Computed values

Task: estimate the r²SCAN result for Ca2Al2O5 (space group Ima2) (at 600 K).
Answer: phonon thermal conductivity (κph) 3.3 W/m-K, isotopically pure lattice thermal conductivity 3.3 W/m-K, phonon thermal conductivity κph in grains of size 100 nm 2.9 W/m-K, lattice thermal diffusivity αL 0.98 mm²/s, heat capacity at constant volume (Cv) 3.35 MJ/(m³ K) and anharmonic linewidth/frequency (heat-capacity-weighted, %) 7.3

Q: What does r²SCAN give for Na5NpS5 (space group C2/m)?
A: The electron effective mass for density of states calculations is 4.9 m_0, the effective density of states at the conduction band edge at 300 K is 2.7e+20 per cm³, the spacing of the two lowest conduction bands in the spin channel of the CBM is 0.04 eV, the valence-band hole effective mass is 4.6 m_0, the valence-band density-of-states effective mass is 6.4 m_0 and the effective density of states for holes at T = 300 K is 4.1e+20 per cm³.

Q: What does r²SCAN give for powellite (calcium molybdate)?
A: The average electron effective mass is 3.00 m_0.

Q: What does r²SCAN give for Li2HfTeO6 (space group R3)?
A: The bulk modulus B0 is 139 GPa.